Simulation summary

Calculations on copper(II) oxide (CuO) (Pnma) with rVV10 yield an electronic DOS in a window of about ±0.4 eV centered on the Fermi energy of 0.635 states/eV per atom and a max. Γ phonon freq. (computed cell) of 519.4 cm⁻¹. With PBEsol, we obtain for Al2In2P3Sb (R3m) an electronic DOS in a window of about ±0.4 eV centered on the Fermi energy of 0.106 states/eV per atom. With optB88-vdW, we obtain for a neutral Au-on-Pd antisite in Pd4AuIn3 (P4/mmm) (32-atom cell) an electronic DOS in a window of about ±0.4 eV centered on the Fermi energy of 0.353 states/eV per atom. With BLYP, we obtain for a Cs_Ba center (14-fold site) in Ag2Ba3 (R-3) (1 of 18 replaced) an electronic DOS in a window of about ±0.4 eV centered on the Fermi energy of 0.891 states/eV per atom. With r²SCAN+SOC, we obtain for W3Nb2Ta (P2/m) an electronic DOS in a window of about ±0.4 eV centered on the Fermi energy of 0.750 states/eV per atom. Calculations on an Al_Ga^× center (next to 1 Al, 8 Ga and 3 Y) in AlGa4Y (Pmma) (48-site supercell) with r2SCAN yield an electronic DOS in a window of about ±0.4 eV centered on the Fermi energy of 0.341 states/eV per atom. With r²SCAN+rVV10, we obtain for Cr2WO8 (P-3m1) (at the lattice parameters of WMo2O8) an electronic DOS in a window of about ±0.4 eV centered on the Fermi energy of 0.333 states/eV per atom. With GAM, we obtain for TaVSn2 (Imm2) an electronic DOS in a window of about ±0.4 eV centered on the Fermi energy of 0.718 states/eV per atom. Calculations on Ta9ZnPd26 (I4/mmm) with r2SCAN yield an electronic DOS in a window of about ±0.4 eV centered on the Fermi energy of 0.379 states/eV per atom. Calculations on In2B2PSb3 (R3m) with r2SCAN yield an electronic DOS in a window of about ±0.4 eV centered on the Fermi energy of 0.328 states/eV per atom. Calculations on SrBaSi4 (P6/mmm) (at the lattice parameters of BaCaSi4) with LDA yield an electronic DOS in a window of about ±0.4 eV centered on the Fermi energy of 0.486 states/eV per atom. Calculations on AlPt12Fe3 (P4/mmm) (+1.5% equibiaxial strain in (001)) with HSE06 yield an electronic DOS in a window of about ±0.4 eV centered on the Fermi energy of 0.415 states/eV per atom, a degree of spin polarisation around EF of -7.61 % and a maximum atom-resolved spin moment of 3.902 μB. With r2SCAN, we obtain for a S_O center (4-fold site) in BaO2F (R3m) (1 of 16 replaced) an electronic DOS in a window of about ±0.4 eV centered on the Fermi energy of 0.638 states/eV per atom. Calculations on Ni2MgTe3 (P6322) (+1.6% biaxial (0001) strain at constant perpendicular cell length) with WC yield an electronic DOS in a window of about ±0.4 eV centered on the Fermi energy of 0.676 states/eV per atom. With r²SCAN+rVV10, we obtain for SnGe2Sb2Te6 (R3m) (at 4 GPa) an electronic DOS in a window of about ±0.4 eV centered on the Fermi energy of 0.234 states/eV per atom. Calculations on a Bi_Se center (site 2 of 5) in Sn3Ti2Se10 (P-1) (1 of 20 replaced) with MS-PBEl yield an electronic DOS in a window of about ±0.4 eV centered on the Fermi energy of 0.239 states/eV per atom. Calculations on a Fe_Si center (next to 8 Mo and 2 Si) in pentamolybdenum trisilicide (Mo5Si3) (C2/c) (1 of 12 replaced) with PBEsol yield an electronic DOS in a window of about ±0.4 eV centered on the Fermi energy of 0.673 states/eV per atom. Calculations on a V_Si^× center (site 4 of 6) in GeSi6C6Sn (Cm) (42-site supercell) with r2SCAN yield an electronic DOS in a window of about ±0.4 eV centered on the Fermi energy of 0.181 states/eV per atom. Calculations on a N_i^× center in FeMnScB2 (I-4m2) (25-site supercell) with v2-sregTM yield an electronic DOS in a window of about ±0.4 eV centered on the Fermi energy of 0.540 states/eV per atom, a degree of spin polarisation around EF of 11.57 %, a net spin magnetization integrated over the cell of 12.55 μB and a maximum atom-resolved spin moment of 1.543 μB. With HSE06, we obtain for Ti3B2O (C2/c) an electronic DOS in a window of about ±0.4 eV centered on the Fermi energy of 0.176 states/eV per atom. With r2SCAN, we obtain for a V_Si^× center in Sr5Si2Bi (I4/mcm) (32-site supercell) an electronic DOS in a window of about ±0.4 eV centered on the Fermi energy of 0.399 states/eV per atom. Calculations on Ni9SnMn2 (P-3m1) with WC yield an electronic DOS in a window of about ±0.4 eV centered on the Fermi energy of 1.019 states/eV per atom, a degree of spin polarisation around EF of -3.32 % and a maximum atom-resolved spin moment of 3.343 μB. Calculations on a Nb_Mo^× center (site 2 of 5) in Mo14WNb (P4/mmm) (32-site supercell) with r²SCAN+SOC yield an electronic DOS in a window of about ±0.4 eV centered on the Fermi energy of 0.515 states/eV per atom. Calculations on a Ca_Ba^× center (site 1 of 3) in CaBa3 (C2/m) (32-site supercell) with HSE06 yield an electronic DOS in a window of about ±0.4 eV centered on the Fermi energy of 1.346 states/eV per atom.